First-principles data

tetragonal vanadyl molybdate (#85)
functional: PBE+U
cell volume V (14 atoms): 214.9 Å³
volume per atom: 15.35 Å³

hexagonal yttrium monotelluride (#194)
functional: r2SCAN+rVV10
cell volume V (Z = 2): 117.2 Å³

orthorhombic W2NiPt (#25)
functional: PET-OMat-S (machine-learned potential)
cell volume V: 58.40 Å³
number of atoms in the cell: 4

monoclinic TaNbS5 (#6)
functional: PBEsol
cell volume V (7 atoms): 167.9 Å³